Computed values

[r2SCAN+rVV10] rhombohedral Zr₂Te₃ [R-3], V(Te)⁰, in the tellurium-rich limit: E_form = 4.01 eV
[r2SCAN meta-GGA] orthorhombic ZrTiRh₂ [Cmcm]: 4d-projected electron count per Zr site in the occupied bands = 2.9, DOS-weighted average of E − E_F over occupied Zr 4d states = -2.65 eV, 3d-projected electron count per Ti site in the occupied bands = 2.7, DOS-weighted average of E − E_F over occupied Ti 3d states = -2.92 eV, 4d-projected electron count per Rh site in the occupied bands = 8.3, DOS-weighted average of E − E_F over occupied Rh 4d states = -3.38 eV
[r2SCAN meta-GGA] cubic LiGdAuAl [F-43m]: electron effective mass m_n* (density of states) = 1.2 m_e, 300 K effective density of conduction-band states N_C = 3.4e+19 cm^-3, energy difference from the first conduction band to the next with the same spin = 0.00 eV, hole effective mass m_p* = 0.40 m_e, density-of-states mass m_d* for holes = 1.5 m_e, effective valence band density of states (300 K) = 4.6e+19 cm^-3
[r2SCAN meta-GGA] trigonal Ba₁₀(PO₄)₆S(0001) surface [P-3], Ba-terminated, with 3 O beneath, from the bulk band edges: surface ionization energy = 3.80 eV
[r2SCAN+U] monoclinic Mg₃MnO₂(BO₃)₂ [C2/m]: c_V(298 K) = 0.803 J/(g K)
[r2SCAN+U] triclinic V₂MoSiO₆ [P1]: first moment of the normalized vanadium partial phonon density of states = 284 cm-1, first moment of the normalized molybdenum partial phonon density of states = 221 cm-1, first moment of the normalized silicon partial phonon density of states = 468 cm-1, first moment of the normalized oxygen partial phonon density of states = 499 cm-1
[r2SCAN meta-GGA] Sc2TiZnO [P4/mmm]: Sc 3d PDOS at E_F (states/eV/Sc atom) = 0.49, Ti 3d PDOS at E_F (states/eV/Ti atom) = 1.38, Zn 3d PDOS at E_F (states/eV/Zn atom) = 0.013, O 2p PDOS at E_F (states/eV/O atom) = 0.030
[r2SCAN meta-GGA] tetragonal Mn₂Co₃IrGa₂ [P-4m2]: magnetization = 1.07 T, spin polarization at the Fermi level = 17 %
[DFT-LDA] tetragonal Hg₂SnGeP₄ [I-4]: formation energy per atom = 0.00 eV per atom
[r2SCAN + spin-orbit coupling] triclinic Sr₄Nb₃O₁₀(PO₄) [P1]: r2SCAN gap with SOC = 2.51 eV
[DFT (PBEsol)] tetragonal CoRuNiAl [P4/mmm], (2+2) SL: density of states within about 0.4 eV of the Fermi energy = 1.123 states/eV per atom, spin polarisation near the Fermi level = -26.08 %, largest single-site spin moment (m_max) = 1.070 μB
[r2SCAN shifted to the HSE06 gap] orthorhombic Ta₂O₅ [Pmmn]: a-axis refractive index at 589 nm = 2.03, refractive index at 589 nm for light polarized along b = 2.05, refractive index for 589 nm light polarised parallel to the c-axis = 2.32; vs observed: Ta2O5 (phase not stated): refractive index = 2.28 (at 400 nm)